Calculated properties

Compound & Space group & System & experimental value & Functional & Remark & Result \\
\hline
Pb₂SiO₆ & C2/c & - & - & derived from HSE06, and from the study of self-trapping (r²SCAN, with the carrier's self-interaction removed), with any spin-orbit correction & - & calculated bandgap with any SOC correction, minus the depth of the hole polaron level 0.16 eV \\
Ag₈SF₆ & R3̄ & electrons as charge carriers & - & HSE06 + SOC & - & thermoelectric power at 900 K and a carrier density of 1e+18 cm⁻³ -510 μV K⁻¹; thermoelectric power at 900 K and a carrier density of 1e+19 cm⁻³ -324 μV K⁻¹; thermoelectric power at 900 K and a carrier density of 1e+20 cm⁻³ -146 μV K⁻¹ \\
V₂NiPd & P4/mmm & - & - & r2SCAN & - & imaginary dielectric function ε2 (interband only) at 0.5 eV 64; imaginary dielectric function ε2 (interband only) at 0.75 eV 54; imaginary dielectric function ε2 (interband only) at 1 eV 44; imaginary dielectric function ε2 (interband only) at 1.25 eV 32; imaginary dielectric function ε2 (interband only) at 1.5 eV 29; imaginary dielectric function ε2 (interband only) at 2 eV 28 \\
CeSiBO₅ & P3₁ & - & density = 4.61 g/cm³ (stillwellite) & r²SCAN+U & - & energy above the ground-state hull 0.0 meV/atom; density ρ 4.73 g/cm^3 \\
ZrWGe2Si2 & P4mm & - & - & WC & - & density of states N(E) averaged over approximately EF ± 0.2 eV 0.302 states/eV per atom \\
Tl₃AgZr₂Se₆ & C2/m & - & - & r²SCAN+rVV10 & - & energy above the ground-state hull 24 meV/atom; cohesive energy (E_coh) 4.18 eV atom⁻¹; density ρ 7.32 g/cm^3; energy of formation including the spin-orbit interaction -0.950 eV atom⁻¹ \\
TmSc₃(BO₃)₄ & P1̄ & - & - & HSE06 & 4f levels left out & calculated band gap 6.3 eV \\
Ag₂In₂TeS₃ & C2 & - & - & r²SCAN's bands fitted to HSE06's (with spin-orbit coupling) & - & E_CBM − E_VBM of the bands used (HSE06+SOC) 1.27 eV \\